hexagonal ZrRhGa (space group P6̄2m)
functional: r2SCAN
remark: has imaginary modes; without LO-TO splitting
maximum zone-center phonon frequency (no LO-TO splitting): 223 cm-1

PbBAsO5 (space group P31)
functional: r2SCAN
remark: without LO-TO splitting
maximum zone-center phonon frequency (no LO-TO splitting): 1125 cm-1